DFT results

(110) Ti2RuNiSb2 surface (I-42d), 4.2 Å thin film
functional: HSE
theoretical band-gap energy: 0.71 eV

CsBiSe2 (C2/c)
functional: r2SCAN+rVV10
theoretical band-gap energy: 1.68 eV

Mg5In8Sn (I-4)
functional: r²SCAN
theoretical band-gap energy: 0.00 eV

InGa5Te3Se3 (Cm), (001) plane strained biaxially by +0.5%
functional: M06-SX
theoretical band-gap energy: 1.80 eV

KAsS3 (P2_1)
functional: HSE
theoretical band-gap energy: 2.67 eV

RbCoHfS3 (P2_1/m)
functional: HSE
theoretical band-gap energy: 1.24 eV

Sr2AgN (R-3m)
functional: r2SCAN+rVV10
theoretical band-gap energy: 0.26 eV

Li4TlSbO6 (C2)
functional: HSE
theoretical band-gap energy: 3.65 eV

AcBr2I (Cmcm)
functional: HSE
theoretical band-gap energy: 3.85 eV

Sc8PSe3S4 (R-3m)
functional: r²SCAN
theoretical band-gap energy: 0.00 eV

CaMn6P4 (P-6m2)
functional: r²SCAN
theoretical band-gap energy: 0.00 eV

Cd2Si2AsP3 (C2)
functional: HSE
theoretical band-gap energy: 1.91 eV